formula & space group & system & theory & remark & result & experiment \\
\hline
Sc₂In₂GaN₅ & #160 & neutral point defect Ga_In (site 1 of 2), 30-atom cell, from the pure elements & r2SCAN & doubtful: it includes the strain energy of another functional's geometry & defect formation energy -0.37 eV & - \\
SrMnAsF & #129 & at 600 K & r2SCAN & - & lattice thermal conductivity (a) 3.8 W/(m K); lattice thermal conductivity (b) 3.8 W/(m K); lattice thermal conductivity (c) 2.1 W/(m K) & - \\
amorphous silicon boron calcium yttrium oxide (B/(Si+B+Ca+Y) = 0.29, Ca/(Si+B+Ca+Y) = 0.16, Y/(Si+B+Ca+Y) = 0.14) & - & - & r²SCAN+rVV10 & a learned potential made the glass & mean Born charge (B) 2.24 e; mean Born charge (Ca) 2.37 e; mean Born charge (O) -1.74 e; mean Born charge (Si) 3.19 e; mean Born charge (Y) 3.54 e & - \\
SrTiO₃ (STO) & #148 & +1.5% biaxial strain in the (10-10) plane & r2SCAN & - & lattice constant c 16.08 Å; density 4.525 g/cm³; mean distance to the nearest neighbour 2.001 Å; shortest distance from Ti to its first shell of neighbours 1.888 Å; longest distance from Ti to its first shell of neighbours 2.108 Å; strain normal to the (10-10) plane -1.153 % & unstrained SrTiO3 (tausonite, cubic perovskite, Pm-3m): density = 5.12 g/cm³ \\
Ta₂Au₂Ge & #1 & - & r2SCAN & - & net moment 0.00 μB/atom & - \\
Mg₂Cu₂Al & #71 & - & r2SCAN & - & density of states within about 0.2 eV of the Fermi level 0.292 states/eV per atom; Drude plasma energy (mean over directions) 6.754 eV; resistivity times mean free path, ρλ (mean over directions) 10.93 10⁻¹⁶ Ω m² & - \\
BaCa2Y6O12 & P-6 & - & r2SCAN & signs depend on the cell's orientation & Pockels coefficient (r11) -0.14 pm/V; Pockels coefficient (r22) 0.02 pm/V & - \\
Cr₂NiAg & #123 & - & PBEsol & - & energy of formation 0.40 eV/atom & - \\
CsKSiH₆ & #216 & neutral point defect Kᵢ, 72-atom cell & r²SCAN+D3(BJ)-ATM & doubtful: the moment doesn't fit the electron count, so bands are partly filled on this k-mesh & net spin moment of the cell 0.750 μB; largest spin moment on one atom 0.009 μB & - \\
Zr₄Ru₃Rh & #47 & - & r2SCAN & - & resistivity times mean free path along worst axis 16.0 ×10⁻¹⁶ Ω m² & - \\
AsSBr & P21/c & - & HSE06+D3 & - & volume 24.8 Å³/atom & - \\
BSeF & #156 & - & r²SCAN+rVV10 & - & shear modulus 27.8 GPa; Young's modulus 66.5 GPa; Poisson ratio 0.20; density 3.81 g/cm³; hydrostatic bulk modulus 24.6 GPa; universal anisotropy index 9.3 & - \\